DFT results

According to r2SCAN, the lithium molybdenum telluride LiMo3Te3 in P63/m, hexagonal has a density of 6.08 g/cm³, an energy above competing phases of 14 meV/atom and a cohesive energy of 4.04 eV/atom.